Calculated properties

[r²SCAN+U] monoclinic VFe3Zn2O8 [#12]: VB1–VB2 splitting in the spin channel of the VBM = 0.09 eV
[r²SCAN+U] cubic TiCrLaRaO6 [#216]: VB1–VB2 splitting in the spin channel of the VBM = 0.25 eV
[r²SCAN+U] trigonal NiCdPbF6 [#163]: VB1–VB2 splitting in the spin channel of the VBM = 0.04 eV
[DFT (r2SCAN)] Fr2HgF5 [P4/mmm]: VB1–VB2 splitting in the spin channel of the VBM = 0.50 eV